Computed values

* CsLiTeBr4Cl2 [C2, #5]: r2SCAN meta-GGA average electron effective mass 1.74 m0
* YI4 [C2/m, #12]: r2SCAN+rVV10 yttrium 4d occupation number per atom 1.8, iodine 5p occupation number per atom 5.2, mean energy of the filled iodine 5p states measured from the valence band edge -1.66 eV
* Hf2TiSe3Te3 [P3m1, #156], neutral missing Te atom (site 1 of 3), 36-atom host supercell, chemical potentials taken from the elemental phases: PET-OMat-S (machine-learned potential) (remark: doubtful: it includes the strain energy of another functional's geometry) formation enthalpy 2.46 eV
* ZrNbAl2 [Pnma]: r2SCAN meta-GGA average partial charge on zirconium by Bader partitioning 1.19 e, average partial charge on niobium by Bader partitioning -0.06 e, average partial charge on aluminum by Bader partitioning -0.57 e
* Y4SiSbTe2 [P2/m, #10], P substituting for Te (site 2 of 2), 12.5% P-doped: DFT (PBEsol) density of states within about 0.4 eV of the Fermi energy 0.252 states/eV per atom
* sodium hexafluoroniobate [R-3, #148]: r2SCAN meta-GGA abs(CQ) for Nb 1.06 MHz, highest Nb NQR frequency 0.177 MHz, EFG Vzz (F) 4.10 ×10²¹ V/m², EFG asymmetry parameter η at the F site 0.03
* FeSbO2F2 [C2/c, #15], at 300 kelvin: r2SCAN+U phonon thermal conductivity (κph) 6.2 W/(m·K), lattice thermal conductivity κl in the absence of isotopic disorder 6.3 W/(m·K), phonon thermal conductivity for a grain size of 100 nm 4.3 W/(m·K), thermal diffusivity α (lattice only) 2.4 mm²/s, CV/V 2.55 MJ/(m³ K), heat-capacity-weighted anharmonic phonon linewidth as a percentage of frequency 2.1
* C6H12ClCuNO5 [Cc, #9]: r2SCAN+rVV10 abs(CQ) for Cu 65.7 MHz, highest Cu NQR frequency 33.0 MHz, EFG Vzz (Cl) 11.1 ×10²¹ V/m², EFG asymmetry parameter η at the Cl site 0.30, abs(CQ) for Cl 21.8 MHz, highest Cl NQR frequency 11.1 MHz
* Gd3NpO4Br4 [Amm2, #38], neptunium-237 Mössbauer spectra: r2SCAN+rVV10 δIS (Np, rel. to NpAl2) 26 mm/s
* C7H7NO6Sr [P-1], C vacancy, site 2i at 0.18 0.68 0.91: r2SCAN+rVV10 with HSE06 band edges zero-phonon line energy E_ZPL for capture of an electron by the defect with charge +1 3.21 eV, relaxation energy for electron capture in charge state +1 0.92 eV, average phonon energy ⟨ħω⟩ for electron trapping at a defect of charge +1 116 meV, classical CC-diagram barrier to nonradiative electron trapping by a defect of charge +1 1.42 eV, photoluminescence peak energy for radiative recombination of a conduction-band electron with the defect in charge state +1 2.29 eV, emission FWHM at 300 K for electron capture in charge state +1 0.78 eV
* a-SiTiO4 deposited on Si: dielectric-dependent PBE0 (remark: a learned potential made the glass; this method failed its lab check) computed energy gap of the insulator 6.579 eV
* Sc12Pt6Bi [Im-3, #204]: r2SCAN meta-GGA unscreened Drude ħω_p 1.63 eV, lowest-energy plasmon 12.68 eV, solar absorptivity of the opaque material 46 %, T_lum (film thickness 10 nm) 26 %, mean imaginary dielectric constant ε₂ due to interband transitions at wavelengths of 800 to 2500 nm 35
* ZrNi2Ga3 [P6/mmm]: r2SCAN meta-GGA EFG Vzz (Zr) 7.11 ×10²¹ V/m², EFG asymmetry parameter η at the Zr site 0.00, abs(CQ) for Zr 30.2 MHz, highest Zr NQR frequency 9.07 MHz, EFG Vzz (Ni) -0.61 ×10²¹ V/m², EFG asymmetry parameter η at the Ni site 0.00
* Ta3W2Mo [P4/mmm, #123]: r2SCAN meta-GGA unscreened Drude ħω_p 7.61 eV, minimum unscreened ħω_p over polarizations 7.12 eV, lowest-energy plasmon 15.11 eV, Q_LSP (−ε′/ε″) at 633 nm 0.21, solar absorptivity of the opaque material 35 %, T_lum (film thickness 10 nm) 28 %
* monoclinic zirconium dioxide [P21/c, #14], Ge–Ti defect pair (Ge_Zr–Ti_Zr): HSE06 hybrid DFT (remark: the host may rearrange around Ge_Zr–Ti_Zr(+2)) transition level ε(2+/+) measured from the VBM 0.34 eV, transition level ε(2+/+) measured down from the CBM 4.87 eV
* CaScCu2Ge2 [P-3m1, #164]: DFT (PBEsol) stiffness matrix element C33 101.2 GPa, stiffness matrix element C44 40.76 GPa, isotropic Poisson ratio (VRH) 0.229, longitudinal sound velocity vl (polycrystalline) 5.173 km s⁻¹, speed of sound (shear waves, polycrystal) 3.066 km s⁻¹, Debye temperature derived from elastic moduli 387.8 K